Computed values

According to optB86b-vdW, Ta3AsSe5 [Cm, monoclinic] has a cell volume V (Z = 2) of 391.0 Å³.
According to PET-OMat-S (machine-learned potential), HgCd3S4 [R3m, rhombohedral] has a volume of the unit cell (hexagonal axes, 24 atoms) of 632.3 Å³ and a volume per atom of 26.35 Å³.